cesium nitrate-II (CsNO3) / r2SCAN / vibrational entropy (50 K) 30.5 J/(mol K) / vibrational entropy (100 K) 68.5 J/(mol K) / vibrational entropy (200 K) 116.5 J/(mol K) / vibrational entropy (298 K) 148.5 J/(mol K) / vibrational entropy (600 K) 215.0 J/(mol K) / vibrational entropy (1000 K) 272.0 J/(mol K); vs experimental value: standard entropy 155 J/(mol K) (298 K)
Cu2ZnSiS4 in Pc / r2SCAN / vibrational entropy (50 K) 22.4 J/(mol K) / vibrational entropy (100 K) 70.4 J/(mol K) / vibrational entropy (200 K) 157.6 J/(mol K) / vibrational entropy (298 K) 223.2 J/(mol K) / vibrational entropy (600 K) 352.8 J/(mol K) / vibrational entropy (1000 K) 452.8 J/(mol K)
Ge2MnO7Sr2 melilite / r2SCAN+U / vibrational entropy (50 K) 31 J/(mol K) / vibrational entropy (100 K) 92 J/(mol K) / vibrational entropy (200 K) 202 J/(mol K) / vibrational entropy (298 K) 287 J/(mol K) / vibrational entropy (600 K) 467 J/(mol K) / vibrational entropy (1000 K) 613 J/(mol K)
wurtzite CdSe in P63mc / r2SCAN+rVV10 / vibrational entropy (50 K) 17.4 J/(mol K) / vibrational entropy (100 K) 38.2 J/(mol K) / vibrational entropy (200 K) 67.6 J/(mol K) / vibrational entropy (298 K) 86.4 J/(mol K) / vibrational entropy (600 K) 120.6 J/(mol K) / vibrational entropy (1000 K) 145.8 J/(mol K); vs experimental value: standard entropy 83.3 J/(mol K) (hexagonal, 298 K)